Formula, Space group, Functional, Remark, Net moment [μB/atom]
La7Mg2N8, P63/mmc, DFT (r2SCAN), -, 0.00
NaCaBiO4, Imma, hybrid DFT (HSE06), -, 0.00
Zr6CCl12, R-3, DFT (r2SCAN), -, 0.00
CsRbNpCl6, P-31c, r²SCAN+rVV10, -, 0.33
MgCr2TaO6, R3, DFT (PBEsol), -, 0.50
Zr2CuGa3, P6_3/mmc, DFT (r2SCAN), -, 0.20
B2 TiNi, Pm-3m, vdW-DF2, -, 0.00
Nb2MnPd9, P4/mmm, DFT (r2SCAN), -, 0.00
Mo3MnFe2NH2, Fd-3m, DFT (r2SCAN), -, 0.24
Ni4GeTe2, R-3m, DFT (PBEsol), -, 0.00
O3-LiVO2, -, PBE+D3, in its own antiferromagnetic order, 0.00
Y2AuB2, Cmmm, DFT (r2SCAN), -, 0.05